| compound | space group | method | result |
|---|---|---|---|
| W3ReSe2Te6 | Pm | PBE+D3(BJ) | cell volume (12 atoms) 284.5 Å³ |
| orthorhombic RuCu2O6 | Pbcn, no. 60 | r2SCAN | volume of the conventional unit cell (Z = 4) 351.0 Å³ |
| tetragonal Sn2GaCuBa | I4mm, no. 107 | WC | unit-cell volume (10 atoms) 242.8 Å³; volume per atom 24.28 Å³ |
| rhombohedral Ga2Li3 | R-3m, no. 166 | revPBE | unit cell volume (hexagonal axes, 15 atoms) 239.7 Å³ |
| BaCaCl4 | P21/c | r2SCAN+rVV10 | unit cell volume 627.1 Å³; number of formula units Z 4 |
| tetragonal Al2CuRh | P4/mmm, no. 123 | r2SCAN | unit-cell volume 52.35 Å³; number of atoms in the cell 4 |
| hexagonal ZnTa5 | P-62m, no. 189 | OFR2 | unit cell volume 105.0 Å³; number of atoms in the cell 6; volume per atom 17.50 Å³ |
| orthorhombic TiSiGe | Amm2, no. 38 | HISS | unit cell volume (Z = 4) 176.4 Å³ |